First-principles data

InAg6Ca5 (Immm) / r2SCAN / unscreened plasma energy of free electrons 4.15 eV / least unscreened plasma energy over polarisations 3.79 eV / lowest plasmon 10.44 eV / plasmonic quality −ε1/ε2 at 633 nm 1.3 / sunlight absorbed by an opaque piece 25 % / daylight through a 10 nm film 43 %
Ru3Ti2Sc (P4/mmm) / r2SCAN / unscreened plasma energy of free electrons 5.32 eV / least unscreened plasma energy over polarisations 5.12 eV / lowest plasmon 10.97 eV / sunlight absorbed by an opaque piece 44 % / daylight through a 10 nm film 14 % / width of hyperbolic range 0.00 eV
GaBa2Sb2 (Ibam) / r²SCAN+rVV10 / unscreened plasma energy of free electrons 2.05 eV / least unscreened plasma energy over polarisations 1.19 eV / lowest plasmon 9.80 eV / interband onset 0.35 eV / sunlight absorbed by an opaque piece 64 % / daylight through a 10 nm film 38 %
Zr2Hf5Sc (Fmm2) / r2SCAN / unscreened plasma energy of free electrons 3.52 eV / least unscreened plasma energy over polarisations 3.21 eV / lowest plasmon 16.42 eV / sunlight absorbed by an opaque piece 41 % / daylight through a 10 nm film 17 % / width of hyperbolic range 0.00 eV
Ba2Zn4Ga (P21/m) / r2SCAN / unscreened plasma energy of free electrons 2.78 eV / least unscreened plasma energy over polarisations 2.18 eV / lowest plasmon 9.90 eV / plasmonic quality −ε1/ε2 at 633 nm 0.21 / sunlight absorbed by an opaque piece 42 % / daylight through a 10 nm film 28 %
Pt3ZrCa2Si4 (P-4m2) / r2SCAN / unscreened plasma energy of free electrons 3.71 eV / least unscreened plasma energy over polarisations 1.89 eV / lowest plasmon 17.04 eV / plasmonic quality −ε1/ε2 at 633 nm 0.15 / sunlight absorbed by an opaque piece 43 % / daylight through a 10 nm film 26 %
Mg7La2 (R-3m) / r2SCAN / unscreened plasma energy of free electrons 2.77 eV / least unscreened plasma energy over polarisations 2.66 eV / lowest plasmon 10.45 eV / plasmonic quality −ε1/ε2 at 633 nm 0.69 / sunlight absorbed by an opaque piece 33 % / daylight through a 10 nm film 29 %
CuNi3Ca3 (Cmcm) / r2SCAN / unscreened plasma energy of free electrons 3.00 eV / least unscreened plasma energy over polarisations 2.79 eV / lowest plasmon 7.95 eV / plasmonic quality −ε1/ε2 at 633 nm 0.10 / sunlight absorbed by an opaque piece 44 % / daylight through a 10 nm film 31 %